Calculated properties

- ZrO$_2$ (100) (P4$_2$/nmc) covered by HfSe$_3$ (001) (P2$_1$/m): r2SCAN+rVV10 with HSE06 band edges valence band lineup (HfSe$_3$ measured from ZrO$_2$) 0.866 eV, conduction band lineup (HfSe$_3$ measured from ZrO$_2$) -4.00 eV
- ThOTe (001) (P4/nmm) covered by BN (0001) (P6$_3$/mmc): r2SCAN+rVV10 with HSE06 band edges valence band lineup (BN measured from ThOTe) -1.03 eV, conduction band lineup (BN measured from ThOTe) 3.95 eV
- HfO$_2$ (001) (P4$_2$/nmc) covered by C (100) (Fd$\bar{3}$m): r2SCAN+rVV10 with HSE06 band edges valence band lineup (C measured from HfO$_2$) 3.77 eV, conduction band lineup (C measured from HfO$_2$) 2.77 eV; vs experiment: C on HfO2: Schottky barrier for electrons 2.05 eV (graphene contact); the interface of C with HfO2: valence band offset 2.6 eV (C's edge is the higher, 120 C ALD film on H-terminated diamond)
- Si$_3$N$_4$ (10$\bar{1}$0) (P31c) covered by CsH (110) (Fm$\bar{3}$m): r2SCAN+rVV10 with HSE06 band edges valence band lineup (CsH measured from Si$_3$N$_4$) -0.158 eV, conduction band lineup (CsH measured from Si$_3$N$_4$) -3.08 eV